{"compound": "CTeO5", "space_group": "P21/c", "method": "r²SCAN", "calculated band gap [eV]": 3.31}
{"compound": "Co1 Cu1 Ir1 Ta1", "space_group": "F-43m", "method": "r²SCAN", "log-log slope of magnetic moment versus volume": 2.34, "bulk modulus under hydrostatic loading [GPa]": 232}
{"compound": "Mg3 Pd7", "space_group": "C2/m", "method": "r²SCAN", "ω_p [eV]": 4.34, "root-mean-square Fermi velocity [×10⁵ m/s]": 4.14, "ρλ [×10⁻¹⁶ Ω m²]": 13.8, "lowest Drude plasma frequency [eV]": 3.43, "maximum plasma frequency [eV]": 4.90, "resistivity scaling figure of merit ρλ for the best axis [×10⁻¹⁶ Ω m²]": 11.1}
{"compound": "ordered Mg0.75Cd0.25", "space_group": "P6_3/mmc", "method": "r²SCAN", "real permittivity ε′ at 633 nm": -33, "optical dielectric constant (imaginary part, 633 nm)": 21}
{"compound": "Ru1 Sn1 Te1(100)", "space_group": "P2_1/c", "system": "Sn termination above Ru", "method": "r²SCAN", "mean tensile surface stress (τ_11 + τ_22)/2 [N/m]": 0.1}
{"compound": "Pd1 Sb2 Sr2", "space_group": "C2/m", "method": "r2SCAN+rVV10", "distance between the nearest palladium and antimony atoms [Å]": 2.67, "distance between the nearest strontium and antimony atoms [Å]": 3.21}
{"compound": "Al3 As3 Ga3 P1 Sb2", "space_group": "Cm", "system": "+1.5% uniaxial strain along [100]", "method": "SCAN", "m_h* (harmonic average over directions) [m0]": 0.179}
{"compound": "Al2 Ba1 Mg2 N4", "space_group": "Cm", "method": "r²SCAN", "remark": "signs depend on the cell's orientation", "e11 component of the piezoelectric stress tensor [C/m2]": -0.11, "e12 component of the piezoelectric stress tensor [C/m2]": -0.08, "e13 component of the piezoelectric stress tensor [C/m2]": -0.03, "e15 component of the piezoelectric stress tensor [C/m2]": -0.05, "e24 component of the piezoelectric stress tensor [C/m2]": 0.02, "e26 component of the piezoelectric stress tensor [C/m2]": -0.21}
{"compound": "Rb2KScH6", "space_group": "Fm-3m", "method": "r²SCAN", "CBM effective mass [m0]": 0.87}
{"compound": "Se-As-S glass (15 at.% As and 12 at.% S, balance Se)", "method": "r²SCAN", "remark": "a learned potential made the glass", "DC dielectric constant": 8.30}
{"compound": "S2 Sc2 Y1", "space_group": "R-3m", "method": "r²SCAN", "magnetization M [Bohr magnetons per atom]": 0.15}
{"compound": "MnGaMoO6", "space_group": "P42nm", "method": "r2SCAN+U", "ratio of bulk to shear moduli (K/G)": 1.94, "longitudinal wave velocity [km/s]": 8.28, "transverse sound velocity [km/s]": 4.58, "average acoustic velocity [km/s]": 5.10, "Debye temperature [K]": 702, "κ_ph,min [W/(m K)]": 2.1}
{"compound": "C18H12Br2F4N2", "space_group": "P-1", "method": "r2SCAN+rVV10", "average volume of carbon atoms by Bader partitioning [Å³]": 9.3, "average volume of hydrogen atoms by Bader partitioning [Å³]": 6.9, "average volume of nitrogen atoms by Bader partitioning [Å³]": 14.4, "average volume of bromine atoms by Bader partitioning [Å³]": 32.4, "average volume of fluorine atoms by Bader partitioning [Å³]": 15.5}
{"compound": "K2NpPuN4", "space_group": "P2/m", "method": "r²SCAN", "energy above the hull (EAH) [meV atom⁻¹]": 0.0, "cohesive energy of the solid [eV atom⁻¹]": 4.60, "D_calc [g/cm^3]": 7.52}
{"compound": "Sc1 Te8 Zr4", "space_group": "R-3m", "method": "r2SCAN+rVV10", "average volume of scandium atoms by Bader partitioning [Å³]": 11.8, "average volume of zirconium atoms by Bader partitioning [Å³]": 15.5, "average volume of tellurium atoms by Bader partitioning [Å³]": 38.3}
{"compound": "ordered Sr0.5Ca0.5O2", "space_group": "C2", "method": "G0W0@r2SCAN (with r2SCAN's spin-orbit coupling added)", "calculated E_g^dir (G0W0+SOC) [eV]": 6.81, "calculated G0W0+SOC direct–fundamental gap difference [eV]": 0.53}
{"compound": "C1 La2 Ni1 Pd1", "space_group": "P4/mmm", "method": "r²SCAN", "imaginary part of the dielectric constant due to interband transitions at 3 eV": 9.1, "imaginary part of the dielectric constant due to interband transitions at 5 eV": 7.3}
{"compound": "K2 Np1 O6 Tl1", "space_group": "Fm-3m", "method": "r2SCAN shifted to the HSE06 gap + spin-orbit coupling", "static index of refraction (electronic only)": 2.18, "high-frequency dielectric constant ε_∞": 4.77, "real part of the complex refractive index at 589 nm": 2.31, "absorption threshold for vertical transitions at α = 1 μm⁻¹ [eV]": 2.74, "calculated optical absorption onset relative to E_g [eV]": 0.48, "absorption threshold for vertical transitions at α = 10 μm⁻¹ [eV]": 3.65}
{"compound": "Bi-Ti-O glass (cation ratio Bi:Ti = 50:50)", "method": "r2SCAN+rVV10", "remark": "a learned potential made the glass", "electronic dielectric constant": 5.51, "relative permittivity ε_r (static)": 35.2}
{"compound": "Heusler ScNi2Sn", "space_group": "Fm-3m", "system": "neutral Sn vacancy, Sn-rich", "method": "r²SCAN", "remark": "ends as Ni on Sn's site beside a vacancy of Ni", "formation energy of the unrelaxed defect [eV]": 3.57, "ΔM_tot [Bohr magnetons]": 0.0}
{"compound": "Ir1 Mg1 Tl1 Zr1", "space_group": "F-43m", "method": "PBEsol", "volume per atom [Å³/atom]": 18.0}
{"compound": "Mg2Ir5AlB2", "space_group": "P4/mbm", "system": "holes", "method": "r2SCAN + spin-orbit coupling", "remark": "The undoped crystal's own electrons and holes change the coefficient by 10 μV/K or more up to 10²¹ per cm³ at 300 K, up to 10²¹ at 600 K and up to 10²¹ at 900 K, and the second set's often at heavier doping and lower temperature too. Those values hang on the overlap, and on giving electrons and holes the same relaxation time. r2SCAN can close a real gap", "peak thermoelectric power factor per relaxation time at 300 K [×10¹⁰ W/(m K² s)]": 1.4, "peak thermoelectric power factor per relaxation time at 600 K [×10¹⁰ W/(m K² s)]": 2.8, "peak thermoelectric power factor per relaxation time at 900 K [×10¹⁰ W/(m K² s)]": 4.7}
{"compound": "scandium sesquitelluride", "space_group": "Immm", "method": "r2SCAN+rVV10 shifted to the HSE06 gap", "n (E ∥ a, λ = 589 nm)": 4.30, "index of refraction along b at a wavelength of 589 nm": 4.43, "refractive index n in the crystallographic c direction at λ = 589 nm": 4.11}
{"compound": "Nb2Pd3Se8", "space_group": "Pbam", "system": "Ce on Pd's site, site 4g at 0.14 0.28 0, in the growth that favours it most", "method": "r2SCAN with HSE06 band edges", "remark": "further charges may be stable", "ΔE_f(q = +2) with the Fermi energy at the VBM [eV]": 1.00, "ΔE_f(q = +1) with the Fermi energy at the VBM [eV]": 1.22, "ΔE_f(q = 0) with the Fermi energy at the VBM [eV]": 2.06}